Computed values

crystal & symmetry & system & functional & remark & result \\
\hline
rubidium barium neptunium oxide (Rb2BaNp2O7) & No. 139 & - & DFT-r2SCAN & - & energy above hull 9 meV/atom; cohesive energy 5.68 eV/atom; density 6.86 g/cm³; formation energy with spin-orbit coupling -3.025 eV/atom \\
BrH2Y & No. 164 & - & r²SCAN+rVV10 & - & energy above hull 0.0 meV/atom; cohesive energy 3.89 eV/atom; density 4.54 g/cm³ \\
platinum gallium phosphide (Pt5GaP) & No. 123 & (113) surface plane & DFT-r2SCAN & - & work function 5.39 eV \\
Y3C & - & (11-20) film, about 7 Å thick, with Lu for the outermost Y & HISS+SOC & - & work function 2.86 eV \\
lithium calcium uranium fluoride (LiCaUF8) & No. 82 & at 300 K & r²SCAN+U & - & cubic forces at classical thermal displacements percent of harmonic 20; four phonon percent of heat carrying phonons scattering 14; tunnelling percent of conductivity 23 \\
SeTe3 & No. 229 & - & r²SCAN+rVV10 & - & states at the Fermi level 0.53 per eV per atom \\
scandium nickel silicide (ScNi5Si2) & No. 71 & - & DFT-r2SCAN & - & volume 12.4 Å³ per atom \\
scandium iron silicide (ScFeSi) & No. 139 & - & DFT-r2SCAN & - & wavelength (dip in reflectance) 430 nm; reflectance (dip in reflectance) 40 % \\
sodium hexahydroxyplatinate (Na2Pt(OH)6) & No. 147 & - & r²SCAN+rVV10 shifted to the HSE06 gap & - & refractive index at 589 nm (across c) 1.78; refractive index at 589 nm (along c) 1.82 \\
hexagonal barium vanadium sulfide & - & - & DFT-r2SCAN & - & interband ε2 (3 eV) 4.8; interband ε2 (5 eV) 4.9 \\
Ag10O13Si4 & No. 2 & Va_Ag center, site 2i at 0.21 0.17 0.56, in equilibrium with the phases into which the crystal would decompose & r²SCAN with HSE06 band edges & further charges may be stable & formation energy with Fermi level at valence band top (charge 0) 0.63 eV; formation energy with Fermi level at valence band top (charge -1) 1.45 eV \\
C3H5N9 & No. 2 & - & HSE06+BSE & - & binding energy of the lowest direct exciton 1.599 eV; energy of the lowest bright exciton 3.637 eV; refractive index at 589 nm with excitons 1.775 \\